Simulation summary

Q: What does HSE06 with spin-orbit coupling give for Sn$_{2}$CaAs$_{2}$ (R$\bar{3}$m)?
A: The E$_{inv}$ (HSE06, negative for inverted bands) is -0.14 eV, the E$_{g}$ (HSE06+SOC) is 0.00 eV and the topological bandgap E$_{g}$,topo (HSE06) is 0.00 eV.